Calculated properties

crystal  symmetry  case  theory  result
MgₓZn₁₋ₓV₂O₆ (x = 0.714)  C2/m  random substitutional alloy  HSE06  band gap to the lowest conduction band at (0.5, 0.5, 0) on the Brillouin zone boundary 4.08 eV; Ec(k ≈ (0.47, 0.36, 0.34)) − E_VBM 4.09 eV; band gap to the lowest conduction band at (0, 0, 0.5) on the Brillouin zone boundary 4.18 eV; Ec(k ≈ (0.83, 0, −0.24)) − E_VBM 4.38 eV
LiNbₓTa₁₋ₓO₃ (x = 0.625)  R3c  random substitutional alloy  HSE06  Ec(Γ) − E_VBM 5.12 eV; Ec(k ≈ (0.23, 0.38, 1)) − E_VBM 5.13 eV; Ec(k ≈ (0.26, 0.27, 0.64)) − E_VBM 5.17 eV; band gap to the lowest conduction band at (0, 0.5, 1) on the Brillouin zone boundary 5.20 eV; Ec(k ≈ (0.23, 0.13, 0.13)) − E_VBM 5.26 eV
HfₓZr₁₋ₓS₂ (x = 0.886)  P3̄m1  random substitutional alloy  HSE06  M-point conduction band edge relative to the VBM 1.95 eV; Ec(k ≈ (0, 0.29, 0.26)) − E_VBM 2.19 eV
LuNb0.65Ta0.35O4  C2/c  random alloy  HSE06  Ec(k ≈ (0.01, 0.2, 0.35)) − E_VBM 5.32 eV; band gap to the lowest conduction band at (0, 1, 0) on the Brillouin zone boundary 5.32 eV; Ec(k ≈ (0.2, 1, −0.14)) − E_VBM 5.42 eV; Ec(k ≈ (0.59, 0, −0.61)) − E_VBM 5.57 eV